First-principles data

## NaCmNb4O12 (space group I4/mmm)
r2SCAN shifted to the HSE06 gap results
threshold energy for direct absorption of 1 per micrometer: 3.74 eV
theoretical absorption onset relative to the band gap: 0.95 eV
threshold energy for direct absorption of 10 per micrometer: 4.17 eV
α_direct at λ = 589 nm: 0.00 per μm
photovoltaic efficiency limit of a 0.5 μm film from direct optical transitions: 0.6 %

## BN (space group Fmm2), [100], [010] shear strain component = +3%
vdW-DF3-opt2 results
theoretical band gap: 3.3 eV
observed: unstrained BN (h-BN, P63/mmc): band gap 6.1 eV

## ordered Ba0.5Ca0.5F2 (space group Cmc2_1)
PET-MAD-S 1.6 (machine-learned potential) results
volume: 18 Å³/atom

## BaIrAl3 (space group Pm-3m), 193Ir Mössbauer spectrum
r²SCAN results
Ir IS vs. Ir metal: 0.61 mm/s
Ir quadrupole splitting: 0.00 mm/s

## ordered Ga0.625Al0.375Sb0.875As0.125 (space group Pm)
TM results
remark: doubtful
conduction-band effective mass: 0.06 m_e

## Ta4Nb4V (space group I4/mmm)
r²SCAN results
Fermi-level density of states: 1.09 per eV per atom

## Cr2Se5W (space group P-3)
r2SCAN+rVV10 results
density: 6.86 g/cc
energy above the lowest-energy combination of other phases: 37 meV/atom
cohesive energy (E_coh): 4.39 eV/atom
D(EF): 0.12 per eV per atom

## O9Se3Sm2 (space group P-1)
r²SCAN results
me* at 10° from [110]: 1.7 m_e
me* at 7° from [10−1]: 3.1 m_e
me* at 26° from [1−10]: 4.5 m_e

## ClTc3Te4 (space group P-1)
r2SCAN+rVV10 results
electric field gradient Vzz at Cl: 17.7 ×10²¹ V/m²
EFG asymmetry (Cl): 0.03
Cl quadrupolar coupling magnitude: 35.1 MHz
position of the highest-frequency peak in the chlorine NQR spectrum: 17.5 MHz

## CuO4V (space group Imma)
r2SCAN+rVV10 results
elastic tensor component C11: 384 GPa
elastic tensor component C12: 142 GPa
elastic tensor component C13: 36.1 GPa
elastic tensor component C22: 374 GPa
elastic tensor component C23: 22.5 GPa
elastic tensor component C33: 86.2 GPa

## LuNaS2 (space group R-3m), vacancy on the Lu sublattice
HSE06 results
remark: further charges may be stable
trap level Et − Ev (2+/1+): 0.06 eV
trap depth Ec − Et (2+/1+): 3.22 eV
trap level Et − Ev (1+/1-): 1.13 eV
trap depth Ec − Et (1+/1-): 2.15 eV
trap level Et − Ev (1-/3-): 1.37 eV
trap depth Ec − Et (1-/3-): 1.91 eV

## FeGe2 (space group I4/mcm), uniaxially strained by +1.5% along [001], zero transverse strain
r²SCAN results
total magnetic moment per atom: 0.6 μ_B/atom

## Aurivillius-phase Bi2Nb2O9Sr (space group Cmc2_1)
r2SCAN+D4 results
E_form: -2.5 eV/atom

## NaGe2N3 (space group Cmc21), at 300 K
r²SCAN results
a-axis lattice thermal conductivity: 25 W/(m K)
LTC along the b-axis: 32 W/(m K)
κ_lat (c axis): 33 W/(m K)

## NbGe2/InGaAs2(001)
r2SCAN with HSE06 band edges results
remark: this method failed a lab check: a barrier's change between two contacts on one III–V crystal; this method failed a lab check: a barrier's change between two nitrides or other such compounds on Si or Ge
electron Schottky barrier: -0.19 eV
hole Schottky barrier: 0.71 eV

## Y2C2Se (space group C2/c)
r²SCAN results
occupation n_4d per Y atom: 1.9
occupation n_2p per C atom: 3.1
occupation n_4p per Se atom: 4.7
occupied Se 4p band center relative to the Fermi level: -3.82 eV